DFT results

formula  symmetry  system  functional  result
magnesium telluride (MgTe)  Fm3̄m, cubic  -  r2SCAN meta-GGA  mean phonon thermal conductivity κ_ph at a temperature of 300 K 4.943 W/m·K; isotopically pure lattice thermal conductivity κ_pure at 300 K, averaged over x, y and z 5.027 W/m·K
BaIn₂Ge₆As₂  P6₃/mmc, hexagonal  (101̄0)-oriented surface  r2SCAN meta-GGA  vacuum work function 3.69 eV